Calculated properties

Q: What does DFT-r2SCAN give for strontium aluminum niobate (Sr2AlNbO6) (P4/mmm, No. 123)?
A: The volume of the conventional unit cell is 120.5 Å³ and the number of atoms in the cell is 10.

Q: What does DFT-PBEsol give for AgCu2Al (R3m)?
A: The unit-cell volume (hexagonal axes) is 165.5 Å³ and the number of atoms in the cell is 12.

Task: estimate the DFT (LDA) result for Sn4Te3S2Se3 (Cm, No. 8).
Answer: unit cell volume 625.1 Å³ and number of formula units Z 2

Task: estimate the vdW-DF-cx result for ZrRh2Ag (P4/mmm).
Answer: conventional cell volume (4 atoms) 62.79 Å³

Task: estimate the DFT-PBE result for Fe5Pt3 (Im-3m, No. 229).
Answer: volume of the conventional unit cell 220.7 Å³, number of formula units Z 2 and volume per atom 13.79 Å³

Task: estimate the SCAN result for YZr2Rh3 (P4/mmm).
Answer: volume of the unit cell 110.4 Å³ and number of atoms in the cell 6

Task: estimate the DFT-PBE result for rock-salt HfC (Fm-3m).
Answer: volume of the conventional unit cell 100.4 Å³ and number of formula units Z 4

Q: What does vdW-DF3-opt1 give for SrPdSiGe2 (Fmm2)?
A: The unit-cell volume (20 atoms) is 394.0 Å³ and the volume per atom is 19.70 Å³.

Q: What does DFT-r2SCAN give for CaAu10In (Pmmm, No. 47)?
A: The conventional cell volume is 247.7 Å³ and the number of formula units Z is 1.

Q: What does DFT-r2SCAN give for MoSb2O8 (P2_1, No. 4)?
A: The cell volume V (22 atoms) is 259.2 Å³ and the volume per atom is 11.78 Å³.

Task: estimate the MS0 result for NaCaBi (F-43m, No. 216).
Answer: volume of the conventional unit cell 424.7 Å³, number of atoms in the cell 12 and volume per atom 35.39 Å³

Task: estimate the r2SCAN+rVV10 result for Ir3BSb (P-1, No. 2).
Answer: cell volume 1243 Å³ and number of atoms in the cell 80

Task: estimate the DFT-PBEsol result for InGaAlN3 (Cm, No. 8).
Answer: unit cell volume (12 atoms) 147.1 Å³

Q: What does DFT-r2SCAN give for Fe2Ni9Cu (P4/mmm, No. 123)?
A: The cell volume V is 129.2 Å³ and the number of atoms in the cell is 12.

Task: estimate the DFT-PBEsol result for cubic strontium hafnate (Pm-3m, No. 221).
Answer: volume of the unit cell 68.93 Å³, number of formula units Z 1 and volume per atom 13.79 Å³

Task: estimate the r2SCAN+rVV10 result for BiAs2S4 (P1, No. 1).
Answer: unit-cell volume (Z = 2) 345.1 Å³

Task: estimate the PET-OMat-S (machine-learned potential) result for V4Zr (I4/m, No. 87).
Answer: conventional cell volume 154.1 Å³ and number of formula units Z 2

Task: estimate the DFT-PBEsol result for SrYLuF8 (C2/c, No. 15).
Answer: cell volume V 563.2 Å³ and number of formula units Z 4

Q: What does r2SCAN+rVV10 give for Ca2SnGeF8 (P4mm, No. 99)?
A: The cell volume (12 atoms) is 164.8 Å³.

Task: estimate the DFT-r2SCAN result for ZnTlAlSeS2Te (P1, No. 1).
Answer: unit-cell volume 183.8 Å³, number of atoms in the cell 7 and volume per atom 26.26 Å³

Task: estimate the DFT-r2SCAN result for Cd2TeSe (R3m, No. 160).
Answer: conventional cell volume (hexagonal axes) 383.6 Å³ and number of formula units Z 3

Task: estimate the DFT-PBE result for orthorhombic MnP (Pnma).
Answer: unit cell volume 95.60 Å³ and number of formula units Z 4

Q: What does r2SCAN+rVV10 give for ZnAlPSe (R3m, No. 160)?
A: The cell volume V (hexagonal axes, Z = 6) is 511.9 Å³.

Q: What does DFT-r2SCAN give for Ag2MgCl4 (Cmmm, No. 65)?
A: The conventional cell volume (14 atoms) is 329.7 Å³.

Q: What does PET-OMat-S (machine-learned potential) give for TiIrRuAl6 (P4mm)?
A: The cell volume V is 162.2 Å³, the number of atoms in the cell is 9 and the volume per atom is 18.02 Å³.

Task: estimate the DFT-r2SCAN result for Na4GeO3 (Cc).
Answer: volume of the unit cell 481.6 Å³ and number of formula units Z 4

Q: What does rev-vdW-DF2 give for PbSi2S (Cm, No. 8)?
A: The volume of the unit cell is 593.5 Å³, the number of formula units Z is 6 and the volume per atom is 24.73 Å³.

Q: What does DFT-HSE06 give for BeCuAgGeS4 (I-4, No. 82)?
A: The volume of the unit cell (16 atoms) is 297.9 Å³.

Task: estimate the DFT-PBE result for Ge3C (P-4m2, No. 115).
Answer: cell volume V 70.32 Å³ and number of formula units Z 1

Q: What does DFT-r2SCAN give for LaNi2GaGe (P4/nmm, No. 129)?
A: The volume of the unit cell is 171.8 Å³, the number of atoms in the cell is 10 and the volume per atom is 17.18 Å³.

Task: estimate the DFT-r2SCAN result for PbBeO2 (C222_1, No. 20).
Answer: unit cell volume (16 atoms) 227.0 Å³

Task: estimate the DFT-r2SCAN result for Mg4Nb2O9 (P6_3/m, No. 176).
Answer: cell volume V 330.2 Å³ and number of atoms in the cell 30